{"formula": "RbCoOs2O8", "sg": "C2/m, #12", "xc": "r²SCAN+U", "net magnetic moment [μB/atom]": 0.00}
{"formula": "Cr3Si", "sg": "Fm-3m", "case": "+0.8% uniaxial strain along [001]", "xc": "DFT-LDA", "remark": "doubtful: the run may have ended in a false, metastable or unconverged electronic or spin state", "net magnetic moment [μB/atom]": 0.00}